First-principles data

- CaH₄I₂O₁₀·4H₂O (C2/c): r2SCAN+rVV10 energy above hull 39 meV/atom, cohesive energy 3.52 eV/atom, density 3.32 g/cm³, formation energy with spin-orbit coupling -0.997 eV/atom